W16Mo15Ru in Cm / r2SCAN meta-GGA / magnetic moment per formula unit 0.00 μB
monoclinic KBiIn₂O₆ in C2/m / r2SCAN meta-GGA / magnetic moment per formula unit 0.00 μB
monoclinic Mg₄Zr₄Ta₂Mo₆In₂C₉ in C2/m / r2SCAN meta-GGA / magnetic moment per formula unit 0.00 μB
rhombohedral VHfTaS₆ in R3 / rev-vdW-DF2 (remark: another spin order may be lower) / magnetic moment per formula unit 1.85 μB
rhombohedral UH₂Cl₂ in R-3m / r2SCAN+rVV10 / magnetic moment per formula unit 2.0 μB
monoclinic Sc₃ZrCo in C2/m / r2SCAN meta-GGA / magnetic moment per formula unit 0.12 μB
tetragonal FeGa₂Te₄ in P-42m / SCAN+rVV10 (remark: not the ground state) / magnetic moment per formula unit 3.99 μB
tetragonal AgBa₂ScO₄ in P4/mmm / r2SCAN meta-GGA / magnetic moment per formula unit 0.00 μB
orthorhombic BiAuO(SO₄) in Pbca / r2SCAN+rVV10 / magnetic moment per formula unit 0.00 μB
trigonal V₂MoS₂Se₄ in P3m1 / DFT-LDA / magnetic moment per formula unit 0.00 μB
tetragonal Be₂SnGeSb₄ in I-4 / r2SCAN meta-GGA / magnetic moment per formula unit 0.00 μB
MnTe in P63/mmc / DFT-LDA (remark: not the ground state; doubtful: it relaxed to a cell whose proportions differ from the given one's by over 8%) / magnetic moment per formula unit 0.00 μB
NaLaSe2 in R-3m / r2SCAN meta-GGA / magnetic moment per formula unit 0.00 μB
YGaGe in P-6m2 / r2SCAN meta-GGA / magnetic moment per formula unit 0.00 μB
Cs2Dy4O7 in P-31m / r2SCAN meta-GGA (remark: 4f moments left out) / magnetic moment per formula unit 0.00 μB
tetragonal Fe₃Al₄ in I4/mmm / HSE06 hybrid DFT / magnetic moment per formula unit 7.01 μB